Calculated properties

At the HSE06 level, LaYV2O8 (space group I-4m2) (temperature: 50) shows a lattice contribution to the thermal conductivity at 50 K, maximum over all directions (Boltzmann transport, HSE06) of 89.50 W/m·K, a mean phonon thermal conductivity κph at 50 K for isotopically pure material (Boltzmann transport, HSE06) of 77.12 W/m·K, a four-phonon scattering fraction for heat-carrying phonons at 50 K (BTE, HSE06) of 0.8 %, a phonon mean free path at 50% cumulative lattice thermal conductivity at 50 K (BTE, HSE06) of 728.2 nm, a κ_lat (a axis, 50 K, HSE06 BTE) of 70.80 W/m·K and a HSE06-BTE κl ∥ b at 50 K of 70.80 W/m·K.